Calculated properties

Q: What does r2SCAN meta-GGA give for a (110) slab of Al₂SbBi (space group I-42d, #122) (17.7 Å thick)?
A: The surface IP is 4.76 eV.

Q: What does HSE06 with spin–orbit coupling give for InSb/Hg₀.₃₇₅Mg₀.₆₂₅S₀.₀₆₂₅Te₀.₉₃₇₅ on InSb(110)?
A: The valence band step from the second layer to the first layer is 0.904 eV, the calculated bandgap of the first layer is 0.077 eV and the calculated bandgap of the second layer is 1.328 eV.

Task: estimate the r2SCAN meta-GGA result for non-crystalline Al₀.₆₄La₀.₂₉Si₀.₀₇O₁.₁₅₅N₀.₂₅₃ (remark: a learned potential made the glass).
Answer: static dielectric constant ε0 14.129

Q: What does r2SCAN meta-GGA give for the (110) surface of Tm2TeO6 (space group P42/mnm)?
A: The surface energy γ is 1.37 J/m².

Task: estimate the HSE03 result for VRe8 (space group I4/mmm).
Answer: calculated bandgap 0.00 eV

Task: estimate the r2SCAN meta-GGA result for BaAcF₅ (space group C2/c, #15).
Answer: E above hull 55 meV atom⁻¹, cohesive energy Ec 5.78 eV/atom, density 6.26 g/cm^3 and formation enthalpy with spin-orbit coupling -4.351 eV/atom

Task: estimate the PET-MAD-S 1.6 (machine-learned potential) result for Pt₂Al₃ (space group P-3m1, #164) (uniaxial strain ∥ [11-20]: +2%).
Answer: mean atomic volume 16.2 Å³/atom

Task: estimate the r2SCAN+rVV10 result for Y₂Fe (space group I4/mmm, #139).
Answer: EFG tensor eigenvalue Vzz for Y -3.18 ×10²¹ V/m², EFG asymmetry parameter η at the Y site 0.00, EFG tensor eigenvalue Vzz for Fe -5.87 ×10²¹ V/m² and EFG asymmetry parameter η at the Fe site 0.00

Q: What does r2SCAN meta-GGA give for Ba₃AmTa₂O₉ (space group P-3m1, #164)?
A: The resistivity × MFP, worst axis is 168 ×10⁻¹⁶ Ω m² and the current spin polarization is 100 %.

Q: What does r2SCAN+rVV10 with HSE06 band edges give for interstitial S in La2S3 (space group Pnma)?
A: The (+2/0) transition level above the valence band is 0.63 eV, the (+2/0) transition level below the conduction band is 1.10 eV, the (0/−2) transition level above the valence band is 1.57 eV and the (0/−2) transition level below the conduction band is 0.15 eV.

Q: What does r2SCAN+rVV10 give for non-crystalline P₁₂Se₈₈ (remark: a learned potential made the glass; its conductivities tend to be high)?
A: The κ_min (Cahill-Pohl, 300 K) is 0.24 W/(m K), the high-temperature k_min from the Cahill model is 0.24 W/(m K), the vL is 2.07 km/s and the shear wave velocity is 1.09 km/s.

Task: estimate the r2SCAN+rVV10 result for K₄HgSb₂ (space group R-3m, #166) (evaluated at temperature T = 300 K).
Answer: frequency at which the normalised accumulated lattice thermal conductivity for 100 nm crystallites reaches 50% 26 cm-1 and frequency at which the normalised accumulated lattice thermal conductivity for 100 nm crystallites reaches 90% 68 cm-1

Task: estimate the r2SCAN+rVV10 result for non-crystalline Si₇₂C₂₈ (at.%, ρ = 2.130 g/cm³) (remark: a learned potential made the glass).
Answer: elastic modulus 110.005 GPa, mean nearest-neighbour bond distance 2.133 Å, ΔEf 0.369 eV/atom and pressure -5.549 GPa

Q: What does r2SCAN+rVV10 give for CaPb₃Br₈ (space group R-3m, #166)?
A: The number of 6s electrons per lead atom in filled states is 2.0, the occupied Pb 6s band centre relative to the VBM is -6.33 eV, the number of 6p electrons per lead atom in filled states is 1.4, the number of 4p electrons per bromine atom in filled states is 5.5 and the occupied Br 4p band centre relative to the VBM is -1.65 eV.

Task: estimate the r2SCAN with spin–orbit coupling result for La₂CuAlS₅ (space group Cmc2₁, #36).
Answer: intrinsic electron or hole concentration at 900 K 3.1e+16 cm⁻³

Task: estimate the r2SCAN+rVV10 result for Fd-3m HfW₂(110)/Cmce BaSiN₂(010) (remark: this method failed a lab check: work of separation).
Answer: ideal work of separation 1.83 J/m²

Q: What does r2SCAN meta-GGA give for a (110) slab of calcium orthogermanate (space group Pnma, #62) (terminated by GeO over 2 O and O)?
A: The outward relaxation of surface O atoms relative to the slab center is 0.01 Å and the outward relaxation of surface Ge atoms relative to the slab center is -0.47 Å.

Q: What does r2SCAN meta-GGA give for ScHf₅Fe₆ (space group Immm, #71)?
A: The electronic DOS at the Fermi energy is 0.19 per eV per atom.

Q: What does optPBE-vdW give for W₅Co₂Ni₅ (space group C2/m, #12)?
A: The mean density of states in a window of roughly ±0.4 eV centred on EF is 0.960 states/eV per atom.

Q: What does r2SCAN shifted to the HSE06 gap with spin–orbit coupling give for lead sulphide (space group P6₃/m, #176)?
A: The long-wavelength limit of the optical refractive index n∞ is 3.28, the optical dielectric constant is 10.7, the real part of the complex refractive index at 589 nm is 4.03, the birefringence Δn at long wavelengths is 0.350, the birefringence (λ = 589 nm) is 0.320 and the absorption threshold for vertical transitions at α = 1 μm⁻¹ is 1.69 eV.
Experiment gives PbS (Fm-3m) an electronic permittivity of 17 (298 K). Experiment gives PbS (rock salt, Fm-3m) a refractive index of 4.1 (300 K).

Task: estimate the PBEsol+DMFT at 600 K with a fixed double counting, paramagnetic result for Cr₄GaC₂As (space group P6₃/mmc, #194) (double counting: fixed, bands: pbesol, kelvin: 600).
Answer: energy gap from paramagnetic DMFT 0.0 eV, DMFT mass enhancement 1.74, Sommerfeld constant per formula unit calculated within DMFT 34.1 mJ/(mol K²), maximum persistent local magnetic moment along one axis in the paramagnetic state (DMFT) 0.86 Bohr magnetons and largest unscreened (instantaneous) local moment along one axis within DMFT 2.17 Bohr magnetons

Q: What does r2SCAN+U give for Mn₃Sb(PO₄)₄ (space group Cm, #8)?
A: The E_f is -2.24 eV/atom.

Task: estimate the r2SCAN+rVV10 result for Y4Bi2SbSe (space group P2/m).
Answer: unscreened intraband plasma energy 3.48 eV, unscreened plasma energy (minimum over polarisation directions) 3.41 eV, lowest-energy plasmon 0.88 eV, width of the transparent window on the high-energy side of the plasmon 0.00 eV, solar energy absorption of an opaque layer 62 % and T_vis of a 10 nm film 38 %

Q: What does r2SCAN+rVV10 give for C₁₁H₈Cl₂N₂O₂ (space group P-1, #2)?
A: The number of 2p electrons per nitrogen atom in filled states is 3.2, the occupied N 2p band centre relative to the VBM is -5.13 eV, the number of 3p electrons per chlorine atom in filled states is 5.1 and the occupied Cl 3p band centre relative to the VBM is -3.41 eV.